Computed values

Crystal; Symmetry; Theory; Result
Al2PSb; R3m; PBEsol; "unit-cell volume (hexagonal axes) 294.7 Å³; number of formula units Z 3"
K1 Ru1 Se2; R3m; PBEsol; unit-cell volume (hexagonal axes, 12 atoms) 267.6 Å³
Cl1 Na1 O6 Ra2; Fm-3m; TM; unit-cell volume (Z = 4) 552.1 Å³
Bi1 Cs2 La1 Se4; R-3m; HSE06+D3; "unit-cell volume (hexagonal axes) 797.0 Å³; number of formula units Z 3"
Ge1 Pb1 Si2; Cm; PET-OMAD-S (machine-learned potential); "unit-cell volume 400.0 Å³; number of atoms in the cell 16"
Ag1 Pd1 Sc2; P4/mmm; PET-MAD-S 1.6 (machine-learned potential); "unit-cell volume 75.70 Å³; number of formula units Z 1; volume per atom 18.92 Å³"
CoScO3; Pnma; r2SCAN+U; unit-cell volume (Z = 4) 185.2 Å³
Mo8 Ta1 W3; Immm; EAM (force field); "unit-cell volume 382.0 Å³; number of atoms in the cell 24"
CoHf4(AsO4)6; R-3; r2SCAN+U; unit-cell volume (hexagonal axes, 105 atoms) 1588 Å³
Ge1 S5 Se3 Sn3; Pm; MACE-MPA-0+D3(BJ) (machine-learned potential); "unit-cell volume 272.9 Å³; number of atoms in the cell 12"
A15 Cr3Pt; Pm-3n; MACE-MPA-0 (machine-learned potential); "unit-cell volume 103.9 Å³; number of atoms in the cell 8"
Al2 In1 Li3 Y6; Immm; r2SCAN; "unit-cell volume 598.0 Å³; number of formula units Z 2"
Al3 B1 Sb4; Pmm2; LDA; "unit-cell volume 202.4 Å³; number of atoms in the cell 8"
Ge1 Ir1 La2; P2_1/m; r2SCAN; unit-cell volume (Z = 2) 207.4 Å³
Ga2TeSe4; C2/m; rVV10; "unit-cell volume 380.5 Å³; number of formula units Z 2; volume per atom 27.18 Å³"
Nb3Ta2Mo2; R-3m; PBEsol; "unit-cell volume (hexagonal axes) 353.1 Å³; number of atoms in the cell 21"